Simulation summary

Task: estimate the r2SCAN meta-GGA result for TiCu₃ (Pmmn, orthorhombic) (-1.5% [100] uniaxial strain).
Answer: d_max from Ti to its first coordination shell 2.711 Å and mean lateral strain ε_lat 0.382 %